Simulation summary

Q: What does Boltzmann equation in PET-MAD, on a structure that the potential relaxed and DFT didn't give for Zn13Sb10 (C2) (temperature: 300)?
A: The mean relative phonon linewidth at 300 K (BTE, machine-learning potential) is 11.36 %.